Computed values

| compound | space group | method | result |
|---|---|---|---|
| C$_{15}$H$_{10}$CdO$_{6}$ | P2/c, no. 13 | r2SCAN+rVV10 | 4d orbital population per Cd atom (occupied states) 10; VBM-referenced center of mass of the occupied Cd 4d partial DOS -6.58 eV; 1s orbital population per H atom (occupied states) 0.6; VBM-referenced center of mass of the occupied H 1s partial DOS -5.61 eV; 2p orbital population per C atom (occupied states) 2.7; VBM-referenced center of mass of the occupied C 2p partial DOS -4.60 eV |
| As1 F1 O1 | Pna2$_{1}$, no. 33 | r2SCAN+rVV10 | 4s orbital population per As atom (occupied states) 1.5; VBM-referenced center of mass of the occupied As 4s partial DOS -6.75 eV; 4p orbital population per As atom (occupied states) 1.6; VBM-referenced center of mass of the occupied As 4p partial DOS -3.77 eV; 2p orbital population per O atom (occupied states) 4.9; VBM-referenced center of mass of the occupied O 2p partial DOS -3.15 eV |
| O7 P2 V1 | P$\bar{1}$, no. 2 | r2SCAN+U | 3d orbital population per V atom (occupied states) 2.9; VBM-referenced center of mass of the occupied V 3d partial DOS -3.86 eV; 3p orbital population per P atom (occupied states) 1.1; VBM-referenced center of mass of the occupied P 3p partial DOS -6.50 eV; 2p orbital population per O atom (occupied states) 5.0; VBM-referenced center of mass of the occupied O 2p partial DOS -4.13 eV |
| Ca2YOsO6 | P21/c | r²SCAN | 4d orbital population per Y atom (occupied states) 1.3; VBM-referenced center of mass of the occupied Y 4d partial DOS -3.97 eV; 5d orbital population per Os atom (occupied states) 5.2; VBM-referenced center of mass of the occupied Os 5d partial DOS -4.42 eV; 2p orbital population per O atom (occupied states) 5.1; VBM-referenced center of mass of the occupied O 2p partial DOS -3.46 eV |
| Zr3NbIn2 | Cmmm | r²SCAN | 4d orbital population per Zr atom (occupied states) 3.0; centre of gravity of the occupied Zr 4d states with respect to the Fermi energy -1.50 eV; 4d orbital population per Nb atom (occupied states) 4.4; centre of gravity of the occupied Nb 4d states with respect to the Fermi energy -1.14 eV; 5s orbital population per In atom (occupied states) 1.1; centre of gravity of the occupied In 5s states with respect to the Fermi energy -6.05 eV |
| Li4 O6 Se1 Zn1 | C2, no. 5 | r²SCAN | 3d orbital population per Zn atom (occupied states) 9.9; VBM-referenced center of mass of the occupied Zn 3d partial DOS -4.25 eV; 4p orbital population per Se atom (occupied states) 1.4; VBM-referenced center of mass of the occupied Se 4p partial DOS -6.42 eV; 2p orbital population per O atom (occupied states) 5.1; VBM-referenced center of mass of the occupied O 2p partial DOS -2.70 eV |
| CaLaCrVO6 | Pc | r2SCAN+U | 5d orbital population per La atom (occupied states) 1.2; VBM-referenced center of mass of the occupied La 5d partial DOS -4.16 eV; 4f orbital population per La atom (occupied states) 0.2; VBM-referenced center of mass of the occupied La 4f partial DOS -3.06 eV; 3d orbital population per Cr atom (occupied states) 4.1; VBM-referenced center of mass of the occupied Cr 3d partial DOS -2.83 eV |
| Ag1 Ga1 O4 Si1 | I$\bar{4}$, no. 82 | r²SCAN | 3p orbital population per Si atom (occupied states) 0.9; VBM-referenced center of mass of the occupied Si 3p partial DOS -4.94 eV; 2p orbital population per O atom (occupied states) 5.1; VBM-referenced center of mass of the occupied O 2p partial DOS -3.51 eV |
| Au1 Ba6 N1 P2 | P2$_{1}$/c, no. 14 | r2SCAN+rVV10 | 2p orbital population per N atom (occupied states) 4.7; centre of gravity of the occupied N 2p states with respect to the Fermi energy -2.01 eV |
| B4 Ni1 O10 Y2 | P2$_{1}$/c, no. 14 | r2SCAN+U | 4d orbital population per Y atom (occupied states) 1.1; VBM-referenced center of mass of the occupied Y 4d partial DOS -3.38 eV; 3d orbital population per Ni atom (occupied states) 8.2; VBM-referenced center of mass of the occupied Ni 3d partial DOS -2.61 eV; 2p orbital population per B atom (occupied states) 1.0; VBM-referenced center of mass of the occupied B 2p partial DOS -5.81 eV |
| PbZrO3 | Amm2 | r²SCAN | 6s orbital population per Pb atom (occupied states) 1.8; VBM-referenced center of mass of the occupied Pb 6s partial DOS -5.68 eV; 6p orbital population per Pb atom (occupied states) 0.9; VBM-referenced center of mass of the occupied Pb 6p partial DOS -2.87 eV; 4d orbital population per Zr atom (occupied states) 1.8; VBM-referenced center of mass of the occupied Zr 4d partial DOS -3.24 eV |
| Ca(AsF3)(AsF6)2 | P212121 | r²SCAN | 4s orbital population per As atom (occupied states) 0.9; VBM-referenced center of mass of the occupied As 4s partial DOS -7.16 eV; 4p orbital population per As atom (occupied states) 1.0; VBM-referenced center of mass of the occupied As 4p partial DOS -4.39 eV; 2p orbital population per F atom (occupied states) 5.6; VBM-referenced center of mass of the occupied F 2p partial DOS -2.36 eV |